DFT results

formula & space group & functional & result \\
\hline
CrB-type ScGa & - & r2SCAN & cell volume 159.4 Å³; number of atoms in the cell 8; volume per atom 19.92 Å³ \\
HgZn₅Si₆As₁₂ & I4̄ & r2SCANh & cell volume (48 atoms) 1046 Å³; volume per atom 21.79 Å³ \\
SrBaZr₂O₆ & P4/mmm & r2SCAN & cell volume 145.9 Å³; number of formula units Z 1 \\
InGa₄As₃Sb₂ & Cm & PET-OMAD-S (machine-learned potential) & cell volume 519.6 Å³; number of formula units Z 2 \\